With rVV10, we obtain for a sheet of ZrSe2Br2 (P-1) (2 layers) a cleavage energy of 0.3 J/m².
Calculations on a 2D slab of Sb3AsSe6 (P2_1/m, #11) (2-layer stack) with r2SCAN+D3(BJ) yield a cleavage energy of 0.5 J/m².
Calculations on a 2D slab of Sn2ZrS4Se2 (C2/m, #12) (1-layer-thick film) with PET-MAD-S 1.6+D3(BJ) (machine-learned potential) yield a cleavage energy of 0.3 J/m².
With rVV10, we obtain for a sheet of AlCl3 (R-3) (3 layers) a cleavage energy of 0.3 J/m².